monoclinic ordered In0.75Ga0.25Te0.25Se0.5S0.25 (Cm), ordering with Cm symmetry, 50% of pairs unlike / PET-OMAD-S (machine-learned potential) (remark: doubtful: it includes the strain energy of another functional's geometry) / ΔE vs. Pm order: 4.620 meV atom⁻¹